Au2CuInPd (P3m1)
functional: DFT-LDA
volume per atom: 17.3 Å³ per atom

AlAu2Nb2 (Cmmm)
functional: r²SCAN
volume per atom: 17.1 Å³ per atom

AcAgS2 (P2_1/c)
functional: r²SCAN
volume per atom: 24.5 Å³ per atom

Ag4Ba2InPb3 (P-4m2)
functional: PET-OMAD-S (machine-learned potential)
volume per atom: 27.2 Å³ per atom

CoFeSi2Y (I-4m2)
functional: r²SCAN
volume per atom: 14.7 Å³ per atom

Cu3W (Immm)
functional: HSE03
volume per atom: 12.7 Å³ per atom

Cu2BeSiTe4 (I-42m)
functional: r2SCAN+rVV10
volume per atom: 24.8 Å³ per atom

Na5Ag2Tl5 (R-3m)
functional: r²SCAN
volume per atom: 25.6 Å³ per atom